{"formula": "LaZn₂PN₄", "sg": "I4̄2m", "xc": "rev-vdW-DF2", "net magnetic moment [μB per formula unit]": 0.00}
{"formula": "CaSO4", "sg": "R3m", "xc": "DFT (r2SCAN)", "magnetic moment [μB per formula unit]": 0.00}
{"formula": "Cd5Te4S", "sg": "P3m1", "xc": "r²SCAN+rVV10", "total magnetic moment [μB/formula unit]": 0.00}
{"formula": "Cu₂SiSe₃", "sg": "P3₁", "xc": "hybrid DFT (HSE06)", "magnetic moment [μB/formula unit]": 0.00}
{"formula": "Ba₂FeReO₆", "sg": "P6̄m2", "xc": "DFT (r2SCAN)", "total magnetic moment [μB per formula unit]": 0.00}
{"formula": "Mg₃Be₂P₂S₂", "sg": "P3̄m1", "xc": "HSE06+D3", "magnetic moment per formula unit [μB]": 0.00}
{"formula": "Mn₅CrO₈", "sg": "P1", "xc": "PBE+U", "remark": "another spin order may be lower", "magnetic moment [μB per formula unit]": 0.99}
{"formula": "V2P3O10", "sg": "P21/m", "xc": "r²SCAN+rVV10", "total magnetic moment per formula unit [μB]": 0.00}
{"formula": "SrCu2O4", "sg": "Ibam", "xc": "DFT (r2SCAN)", "magnetic moment [μB per formula unit]": 0.00}
{"formula": "FePd₇", "sg": "I4/mmm", "xc": "PBEsol+SOC", "total spin moment [μB per formula unit]": 5.24}
{"formula": "CaZnTeS", "sg": "R3m", "xc": "r²SCAN+rVV10", "magnetic moment per formula unit [μB]": 0.00}
{"formula": "KLi2WO3F3", "sg": "Immm", "xc": "r²SCAN+rVV10", "total spin moment [μB per formula unit]": 0.00}